* Ta3V2Ni [Cmmm]: PBEsol+DMFT electronic heat capacity coefficient γ 22.614 mJ/(mol K²)
* C40 titanium disilicide (TiSi2), external pressure of 4.5 GPa: PBEsol+DMFT electronic heat capacity coefficient γ 3.150 mJ/(mol K²) [expt.: TiSi2 (face-centred orthorhombic, Fddd) at ambient pressure: Sommerfeld coefficient 3.36 mJ/(mol K²) (single crystal, low-temperature heat capacity)]
* Hf6RuTeSe [P-6]: PBEsol+DMFT electronic heat capacity coefficient γ 12.204 mJ/(mol K²)
* NbAuMg [P63/mmc]: PBEsol+DMFT electronic heat capacity coefficient γ 7.845 mJ/(mol K²)